Computed values

## SrAu2Zn (Pnma, No. 62)
DFT (r2SCAN) results
absorptive part of the interband relative permittivity at 3 eV: 8.6
absorptive part of the interband relative permittivity at 5 eV: 4.7

## SrCaAg2Zn2 (P-3m1, No. 164)
DFT (r2SCAN) results
absorptive part of the interband relative permittivity at 0.5 eV: 49
absorptive part of the interband relative permittivity at 0.75 eV: 32
absorptive part of the interband relative permittivity at 1 eV: 17
absorptive part of the interband relative permittivity at 1.25 eV: 21
absorptive part of the interband relative permittivity at 1.5 eV: 18
absorptive part of the interband relative permittivity at 2 eV: 8.4

## La2Zn4Al3Ge (P-4m2, No. 115)
DFT (r2SCAN) results
absorptive part of the interband relative permittivity at 0.5 eV: 99
absorptive part of the interband relative permittivity at 0.75 eV: 52
absorptive part of the interband relative permittivity at 1 eV: 31
absorptive part of the interband relative permittivity at 1.25 eV: 29
absorptive part of the interband relative permittivity at 1.5 eV: 28
absorptive part of the interband relative permittivity at 2 eV: 28

## Au7Zn2Ga2 (Imm2, No. 44)
DFT (r2SCAN) results
absorptive part of the interband relative permittivity at 3 eV: 7.6
absorptive part of the interband relative permittivity at 5 eV: 4.5

## CuNi3O6 (Cmmm)
r2SCAN+U results
absorptive part of the interband relative permittivity at 0.5 eV: 15
absorptive part of the interband relative permittivity at 0.75 eV: 17
absorptive part of the interband relative permittivity at 1 eV: 16
absorptive part of the interband relative permittivity at 1.25 eV: 17
absorptive part of the interband relative permittivity at 1.5 eV: 14
absorptive part of the interband relative permittivity at 2 eV: 12

## Fe2TaGe (Fm-3m, No. 225)
DFT (r2SCAN) results
absorptive part of the interband relative permittivity at 3 eV: 21
absorptive part of the interband relative permittivity at 5 eV: 14

## LaIr2Zn5 (Immm, No. 71)
DFT (r2SCAN) results
absorptive part of the interband relative permittivity at 3 eV: 8.7
absorptive part of the interband relative permittivity at 5 eV: 6.4

## Fe2Zn (I4_1/amd, No. 141)
DFT (r2SCAN) results
absorptive part of the interband relative permittivity at 3 eV: 11
absorptive part of the interband relative permittivity at 5 eV: 6.3